Within r2SCAN+rVV10, P21/m HfS3(001) on top of Fm-3m K2SnCl6(110) is found to have a work of separation of 0.16 J/m², a shortest distance across of 3.46 Å and an interface dipole of 0.00 eV. Within DFT (r2SCAN), IrRhCr2 [Cmmm, No. 65] (remark: metallic, and in good metals electrons carry most of the heat) is found to have a bulk over shear modulus of 1.79, a longitudinal sound speed of 5.45 km/s, a transverse sound speed of 3.09 km/s, a mean sound speed of 3.43 km/s, a Debye temperature of 428 K and a minimum lattice thermal conductivity of 1.1 W/(m K). MgZrPdAu [F-43m] was studied in DFT (r2SCAN) (remark: metallic, and in good metals electrons carry most of the heat), where its bulk over shear modulus equals 4.14, its longitudinal sound speed equals 4.22 km/s, its transverse sound speed equals 1.80 km/s, its mean sound speed equals 2.04 km/s, its Debye temperature equals 231 K and its minimum lattice thermal conductivity equals 0.63 W/(m K). Within DFT (r2SCAN), Aurivillius-phase calcium bismuth tantalate [Cmc21, No. 36] is found to have an elastic constant (C44) of 78.4 GPa, an elastic constant (C55) of 52.4 GPa and an elastic constant (C66) of 74.7 GPa. La2OSe2 [P21/c, No. 14] was studied in DFT (r2SCAN), where its mean phonon frequency (La) equals 118 cm-1, its mean phonon frequency (O) equals 318 cm-1 and its mean phonon frequency (Se) equals 128 cm-1. Rh3PdNa3S8 [R-3m, No. 166] was studied in r2SCAN + SOC, where its valence spin splitting equals 0.00 meV, its valence spin splitting coefficient α equals 0.00 eV Å, its conduction spin splitting equals 0.00 meV and its conduction spin splitting coefficient α equals 0.00 eV Å. Within DFT (r2SCAN), K3VO10S2 [P21, No. 4] is found to have a shear modulus of 12.6 GPa, a Young's modulus of 32.2 GPa, a Poisson ratio of 0.27, a density of 2.52 g/cm³, a hydrostatic bulk modulus of 23.4 GPa and a universal anisotropy index of 0.38. P63mc AlN(11-20) on R-3m KHoS2(10-14) was studied in r2SCAN+rVV10, where its work of separation equals 0.88 J/m², its shortest distance across equals 2.32 Å and its interface dipole equals 0.84 eV. Within r2SCAN + SOC, electrons as charge carriers in Ga2SrTe4 [Cccm, No. 66] (remark: The undoped crystal's own electrons and holes change the coefficient by 10 μV/K or more up to 10¹⁸ per cm³ at 600 K and up to 10¹⁹ at 900 K, and the second set's often at heavier doping and lower temperature too. Those values hang on the gap, and on giving electrons and holes the same relaxation time. r2SCAN usually makes a gap too narrow. HSE06 gives these bands a gap of 0.85 eV) is found to have a Seebeck coefficient at 300 K (doping 1e+18 per cm³) of -312 μV/K, a Seebeck coefficient at 300 K (doping 1e+19 per cm³) of -135 μV/K and a Seebeck coefficient at 300 K (doping 1e+20 per cm³) of -35 μV/K. Within DFT (r2SCAN), Ag5Si [P-62m] is found to have a volume of 16.8 Å³ per atom. The (001) surface of AgTaHf [P4/nmm, No. 129] (t_film = 9.6 Å) was studied in DFT (r2SCAN), where its calculated band gap equals 0.00 eV. tetradymite (Bi2Te2S) (calculated at 300 K) was studied in r2SCAN+rVV10, where its lattice thermal conductivity (a) equals 2.7 W/(m K), its lattice thermal conductivity (b) equals 2.7 W/(m K) and its lattice thermal conductivity (c) equals 0.77 W/(m K). N_i⁰ in AlPd5Sc2 [Pbam, No. 55] (32-atom simulation cell, with respect to the elemental phases) was studied in DFT (r2SCAN), where its formation energy equals -0.01 eV. TlPd8 [I4/mmm, No. 139] (in the unit cell of Pd8Al) was studied in DFT (r2SCAN), where its mean distance to the nearest neighbour equals 2.716 Å and its mean distance from the Tl site to its 12 nearest neighbours equals 2.775 Å. Within r2SCAN+rVV10, LaTl2LiBr6 [P21/c, No. 14] is found to have a field gradient Vzz (La) of -1.44 ×10²¹ V/m², a field gradient's asymmetry (La) of 0.88, a quadrupole coupling size (La) of 7.16 MHz and a highest NQR line (La) of 1.41 MHz. Within DFT (r2SCAN), BiGaRh2Nb2 [I-42d, No. 122] is found to have a field gradient Vzz (Nb) of -3.22 ×10²¹ V/m², a field gradient's asymmetry (Nb) of 0.96, a quadrupole coupling size (Nb) of 24.9 MHz, a highest NQR line (Nb) of 3.82 MHz, a field gradient Vzz (Rh) of -7.22 ×10²¹ V/m² and a field gradient's asymmetry (Rh) of 0.95. HfK4S4 [P-1, No. 2] was studied in r2SCAN+rVV10, where its formation energy equals -1.61 eV per atom. Within hybrid DFT (HSE06), InCuKCl6 [C2, No. 5] is found to have a sizes of the largest moments within atomic spheres (Cu) of 0.68 μB. NbZnO3F [C2/m, No. 12] was studied in DFT (r2SCAN), where its volume equals 13.4 Å³ per atom. V3CuO8 [P-1, No. 2] was studied in DFT (r2SCAN), where its isochoric specific heat at 298 K equals 0.638 J/(g K). C26H32N6NiO8 [P-1, No. 2] was studied in r2SCAN+rVV10, where its electrons per atom (filled shells, C 2p) equals 2.8, its band centre from the valence band top (filled shells, C 2p) equals -5.11 eV, its electrons per atom (filled shells, O 2p) equals 4.6 and its band centre from the valence band top (filled shells, O 2p) equals -4.85 eV. B3N2P [I-4m2, No. 119] was studied in DFT (r2SCAN), where its lowest optical phonon at the zone centre (negative if imaginary) equals 367.5 cm⁻¹, its mean lattice thermal conductivity at 300 K equals 175.2 W/(m K), its lattice thermal conductivity across the c axis at 300 K equals 198.0 W/(m K) and its mean lattice thermal conductivity at 300 K with a single isotope of each element equals 193.3 W/(m K). Bi2RhBa [Cmcm, No. 63] was studied in r2SCAN+rVV10, where its elastic constant (C11) equals 79.9 GPa, its elastic constant (C12) equals 40.0 GPa, its elastic constant (C13) equals 42.9 GPa, its elastic constant (C22) equals 96.2 GPa, its elastic constant (C23) equals 52.7 GPa and its elastic constant (C33) equals 102 GPa. PtCa2O4 [Cmmm, No. 65] was studied in hybrid DFT (HSE06), where its calculated least direct gap equals 3.43 eV, its calculated band gap with spin-orbit coupling equals 3.17 eV and its calculated least direct gap with spin-orbit coupling equals 3.47 eV.